First-principles data

Q: What does r2SCAN give for the Ca-Ni-Zn compound Ca3NiZn3 in C2/m, No. 12?
A: The volume-normalised absorption cross-section of a small spherical particle in water over 400–700 nm is 29 μm²/μm³ and the volume-normalised absorption cross-section of a small spherical particle in water over 700–1350 nm is 5.2 μm²/μm³.